Computed values

Crystal; Space group; Functional; Remark; Result
LaMn2Si2; I4/mmm; optB86b-vdW; -; cell volume V (Z = 2) 168.1 Å³
Hf₄Co₇Ge₆; Im3̄m; MACE-MPA-0 (machine-learned potential); -; "cell volume V 481.2 Å³; number of formula units Z 2; volume per atom 14.15 Å³"
Mg8N4H3F; R-3m; DFT (r2SCAN); -; "cell volume V (hexagonal axes) 529.5 Å³; number of formula units Z 3"
InGa₂Al₃P₆; P4̄m2; LAK; -; "cell volume V (12 atoms) 260.9 Å³; volume per atom 21.74 Å³"
LaLuScAg3; I4/mmm; HISS; -; cell volume V (Z = 4) 567.9 Å³
Ti₂TaNbB₈; Pmmm; PET-OMat-S (machine-learned potential); -; cell volume V (12 atoms) 107.0 Å³
Ti2MnRu; Fm-3m; DFT (LDA); -; "cell volume V 209.2 Å³; number of atoms in the cell 16; volume per atom 13.07 Å³"
InGaTa₂O₈; Cm; DFT-PBEsol; -; "cell volume V 321.8 Å³; number of atoms in the cell 24; volume per atom 13.41 Å³"
TaTiN; P4/nmm; hybrid DFT (HSE06); -; "cell volume V 75.39 Å³; number of formula units Z 2; volume per atom 12.56 Å³"
Cu₅FBr₄; I4/mmm; DFT-PBEsol; -; cell volume V (20 atoms) 356.3 Å³
Rb₂PbSnBr₆; Fm3̄m; r²SCAN+rVV10; -; "cell volume V 1573 Å³; number of atoms in the cell 40; volume per atom 39.33 Å³"
Ga₄P₂AsSb; R3m; DFT-PBE; -; "cell volume V (hexagonal axes) 569.9 Å³; number of formula units Z 3"
MnPd₂; C2/m; DFT-PBEsol; -; cell volume V (Z = 4) 170.4 Å³
Pt₃AuIn₇Sn; R3m; r²SCAN+rVV10; -; "cell volume V (hexagonal axes) 790.9 Å³; number of formula units Z 3"
CsCu₆P₂; P4/mmm; r²SCAN+rVV10; -; "cell volume V (9 atoms) 157.3 Å³; volume per atom 17.48 Å³"
Sr₄Zn; I4/mmm; DFT (r2SCAN); -; "cell volume V (Z = 2) 446.6 Å³; volume per atom 44.66 Å³"
rutile TiO₂; P4₂/mnm; PET-MAD-S 1.6 (machine-learned potential); -; cell volume V (Z = 2) 62.39 Å³
CrI₂; Cmc2₁; DFT (LDA); doubtful; "cell volume V (12 atoms) 355.8 Å³; volume per atom 29.65 Å³"
GaB2As3; P3m1; SevenNet-l3i5 (machine-learned potential); -; cell volume V (Z = 1) 97.48 Å³
Zr₆TiV₃Ag₂; Cmmm; SevenNet-l3i5 (machine-learned potential); -; "cell volume V (48 atoms) 922.7 Å³; volume per atom 19.22 Å³"
Cd₃HgSe₄; P4̄3m; DFT (LDA); -; "cell volume V 220.3 Å³; number of formula units Z 1"
Nb6Sn5; Immm; DFT (r2SCAN); -; cell volume V (44 atoms) 886.2 Å³
LuNiSi3; Cmmm; DFT-PBE; -; cell volume V (Z = 4) 317.8 Å³
CuInS₂; P3m1; DFT (r2SCAN); -; cell volume V (4 atoms) 77.28 Å³